Calculated properties

According to DFT-r2SCAN, Zn2Ga3Al6 (space group R-3m) has a shear modulus of elasticity of 20.2 GPa, a Young's modulus E of 55.9 GPa, a lateral contraction ratio ν of 0.38, a mass density of 4.73 g/cm³, a bulk modulus under hydrostatic loading of 80.3 GPa and an A^U of 0.06.
At the DFT-r2SCAN level, La3WN5 (space group P4/ncc) (non-spin-polarized) shows a formation energy of -1.46 eV per atom.
According to TM, Sc2InO (space group R-3m) has a D(E) averaged from about 0.2 eV below to about 0.2 eV above EF of 0.319 states/eV per atom and a mean Fermi speed of 5.047 10⁵ m/s.
According to r2SCAN+rVV10, K3Pm2DySe6 (space group C2/m) has a CBM effective mass of 0.53 m0.
At the r2SCAN+rVV10 level, CaSb3 (space group C2/m) shows a ρλ along the worst axis of 132 ×10⁻¹⁶ Ω m².
According to OFR2, Ti4CoAu (space group P4/mmm) has a D(E) averaged from about 0.2 eV below to about 0.2 eV above EF of 0.570 states/eV per atom, a spin polarization near EF of 5.41 % and a largest local spin magnetic moment μ_spin of 0.852 μ_B.
According to the study of doping limits (r2SCAN, against HSE06's band edges), geikielite (magnesium titanate) has an n-type pinning energy below the CBM of 0.32 eV and a p-type pinning energy relative to the VBM of 2.06 eV.
At the r2SCAN+rVV10 with HSE06 band edges level, an antifluorite Mg2Si(111)/orthorhombic BeSiN2(010) junction shows a valence band offset (Mg2Si relative to BeSiN2) of 2.50 eV and a conduction band offset (Mg2Si relative to BeSiN2) of -3.47 eV.
According to r2SCAN+rVV10, Sr2AuAs2 (space group C2/m) has a Sr 4d partial density of states at the Fermi level per eV per Sr atom of 0.023, an Au 5d partial density of states at the Fermi level per eV per Au atom of 0.017, an As 4s partial density of states at the Fermi level per eV per As atom of 0.011 and an As 4p partial density of states at the Fermi level per eV per As atom of 0.051.
At the r2SCAN+rVV10 level, the Zn(0001)–single-layer PdSe2 interface shows an energy per unit area to separate the interface into unrelaxed slabs of 0.495 J m⁻², a vertical distance between the monolayer and the surface of 2.84 Å, a contact work function of 4.33 eV and a vacuum level shift on adding the 2D layer of 0.212 eV.
According to DFT-r2SCAN, wurtz-stannite Ag2ZnSiS4 (temperature: 300 K) has a median mean free path of heat carriers of 29 nm, a median speed of heat-carrying phonons of 1.8 km/s and a median lifetime of heat-carrying phonons of 14 ps.
According to DFT-r2SCAN, cubic diamond (carbon) has an αV/3 at 1300 K of 4.6 ×10⁻⁶ K⁻¹.
According to vdW-DF-cx, Rb2Na2Cd2TeSe3 (space group Pm) has a calculated Eg of 1.45 eV.
According to DFT-HSE06, WNi2 (space group C2/m) (remark: without LO-TO splitting) has a highest optical phonon frequency at Γ of 253 cm⁻¹.
According to DFT-r2SCAN, VNi2Ir8 (space group C2/m) has an average interband contribution to Im(ε) in the 800–2500 nm range of 108.
According to r2SCAN+rVV10 with HSE06 band edges, C49 ZrSi2(010)/monoclinic Lu2WO6(101) (remark: this method failed a lab check: a barrier's change between two metals on one substrate) has an n-type SBH of 0.37 eV and a p-type SBH of 4.37 eV.
According to DFT-r2SCAN, SrAlGeF (space group P4/nmm) has a bulk modulus B of 59 GPa.
At the r2SCAN+rVV10 level, P-3m1 Sc2C(0001) on I41/amd BaCu2O2(100) shows a shortest interfacial contact distance of 2.06 Å and an interfacial dipole shift of 2.25 eV.
According to r2SCAN+U, EuTiSiO5 (space group C2/c) has a ⟨μ_spin(Eu)⟩ including induced moments of 7 μ_B.
At the DFT-r2SCAN level, the (010) face of double perovskite MgLa2IrO6 (thickness t = 8.4 Å) shows an average distance from each atom to its closest neighbor of 2.060 Å, a distance between the top and bottom atomic planes of the slab of 7.640 Å and a minimum interatomic distance of 1.918 Å.
According to DFT-r2SCAN, Zr11Ir4Zn9 (space group Cmmm) has an average partial charge on zirconium by Bader partitioning of 1.34 e, an average partial charge on iridium by Bader partitioning of -1.99 e and an average partial charge on zinc by Bader partitioning of -0.76 e.
According to DFT-r2SCAN, Cs2K4Zn2O5 (space group C2/m) has a Vzz(Cs) of -10.2 ×10²¹ V/m², an EFG asymmetry parameter η at the Cs site of 0.61, a modulus of the cesium nuclear quadrupole coupling e²Qq/h of 0.845 MHz, a max. NQR freq. (Cs) of 0.174 MHz, a Vzz(Zn) of 20.5 ×10²¹ V/m² and an EFG asymmetry parameter η at the Zn site of 0.27.
According to DFT-PBEsol, Au5Ni4 (space group I4/mmm) has an average volume per atom of 14.1 Å³ per atom.
At the RPBE level, the (111) face of L12 ErPt3 (remark: on (111), nearest to Pt) shows a dissociative adsorption barrier of gas-phase CO2 (RPBE) of 0.76 eV, a RPBE energy barrier for CO2 dissociation from the molecularly adsorbed state of 1.27 eV, a RPBE transition-state energy for CO2 dissociation of 0.76 eV and a dissociative chemisorption energy of CO2 with fragments on neighbouring sites at the RPBE level of 0.33 eV.